Computed values

When Na2SnO3 (space group C2/m) is calculated with r2SCAN, the volume of the conventional unit cell is 288.0 Å³ and the number of atoms in the cell is 24.
We ran PBEsol on CuGaAl (space group Pmmm, orthorhombic) and found that its volume of the conventional unit cell is 48.12 Å³ and its number of atoms in the cell is 3.
We ran PBE on Bi₃Fe₃S₈ (space group R3̄m, rhombohedral) and found that its volume of the conventional unit cell (hexagonal axes, 42 atoms) is 970.7 Å³.
We ran PET-OMat-S (machine-learned potential) on VTaO₄ (space group I4₁md, tetragonal) and found that its volume of the conventional unit cell is 276.9 Å³, its number of formula units Z is 4 and its volume per atom is 11.54 Å³.
When YLuO₃ (space group Pnma, orthorhombic) is calculated with MACE-MPA-0 (machine-learned potential), the volume of the conventional unit cell is 272.3 Å³ and the number of formula units Z is 4.
When Rh₂Mg₂Sn (space group P3̄m1, trigonal) is calculated with PET-OMAD-S (machine-learned potential), the volume of the conventional unit cell (5 atoms) is 90.89 Å³.
When B34O9S28 (space group R3) is calculated with r2SCAN+rVV10, the volume of the conventional unit cell (hexagonal axes, Z = 3) is 2803 Å³.
When Sn₇Si (space group R3m, rhombohedral) is calculated with GFN1-xTB (tight binding), the volume of the conventional unit cell (hexagonal axes) is 780.9 Å³, the number of atoms in the cell is 24 and the volume per atom is 32.54 Å³.